Simulation summary

We ran hybrid DFT (HSE06) on a random solid solution of ZnGe0.643Si0.357As2 (I-42d, #122) and found that its energy gap to the conduction band edge at the zone-boundary point k = (0.5, 0.5, 0) is 1.51 eV.

When a random solid solution of Cu1.917Ag1.083PSe4 (Pmn21, #31) is calculated with hybrid DFT (HSE06), the conduction band edge near k = (0, 0, 0.37) relative to the VBM is 1.34 eV.

When a random alloy of YV0.5As0.5O4 (I41/amd) is calculated with hybrid DFT (HSE06), the conduction band edge near k = (0, 0, 0.19) relative to the VBM is 5.05 eV.

We ran hybrid DFT (HSE06) on a random alloy of Zr0.975Ge0.025O2 (P21/c) and found that its conduction band edge near k = (0.45, 0, 0.14) relative to the VBM is 5.11 eV.